{"compound": "AgLiB2C2", "space_group": "P-3m1", "method": "PBE", "unit cell volume (6 atoms) [Å³]": 53.17}
{"compound": "Ru3LaB2", "space_group": "P6/mmm", "method": "r²SCAN", "unit cell volume [Å³]": 81.42, "number of formula units Z": 1}
{"compound": "PtTi2S4Se2", "space_group": "Cm", "method": "rev-vdW-DF2", "unit cell volume [Å³]": 358.1, "number of atoms in the cell": 18}
{"compound": "dicopper oxide", "space_group": "Pn-3m", "method": "N12", "unit cell volume (Z = 2) [Å³]": 76.90, "volume per atom [Å³]": 12.82}
{"compound": "Cr4Rh2Ir3", "space_group": "C2/m", "method": "r²SCAN", "unit cell volume (18 atoms) [Å³]": 245.9}
{"compound": "Ge3Si5C4", "space_group": "P3m1", "method": "PBE", "unit cell volume [Å³]": 175.5, "number of formula units Z": 1, "volume per atom [Å³]": 14.63}
{"compound": "ordered YGa0.5Al0.5N2", "space_group": "I-4", "method": "PET-OMat-S (machine-learned potential)", "unit cell volume [Å³]": 213.5, "number of atoms in the cell": 16}
{"compound": "Ag8CeLa7O16", "space_group": "R-3m", "method": "B3LYP", "unit cell volume (hexagonal axes, 96 atoms) [Å³]": 1920, "volume per atom [Å³]": 20.00}
{"compound": "Ni2Cu3", "space_group": "C2/m", "method": "r²SCAN", "unit cell volume (Z = 2) [Å³]": 110.0}
{"compound": "ScAl2InN4", "space_group": "Cm", "method": "PBE", "unit cell volume [Å³]": 168.0, "number of formula units Z": 2, "volume per atom [Å³]": 10.50}
{"compound": "Al3Ni2Ru", "space_group": "P4/mmm", "method": "PET-OMAD-S (machine-learned potential)", "unit cell volume [Å³]": 73.61, "number of formula units Z": 1}
{"compound": "(NH4)2Pt(C2O4)2·2H2O", "space_group": "P2_1/c", "method": "r²SCAN+rVV10", "unit cell volume (58 atoms) [Å³]": 528.4, "volume per atom [Å³]": 9.110}
{"compound": "TcNiBa2O6", "space_group": "Fm-3m", "method": "r²SCAN+U", "unit cell volume (Z = 4) [Å³]": 519.2, "volume per atom [Å³]": 12.98}
{"compound": "WMoSe4", "space_group": "Cm", "method": "r²SCAN+D3(BJ)", "unit cell volume [Å³]": 246.2, "number of formula units Z": 2, "volume per atom [Å³]": 20.52}
{"compound": "Al8Cu2NiTi", "space_group": "P422", "method": "SevenNet-0 (machine-learned potential)", "remark": "doubtful: it relaxed to a cell whose proportions differ from the given one's by over 8%", "unit cell volume (12 atoms) [Å³]": 185.4}
{"compound": "Al4Se3S", "space_group": "P6_3mc", "method": "r²SCAN+rVV10", "unit cell volume [Å³]": 387.0, "number of formula units Z": 2}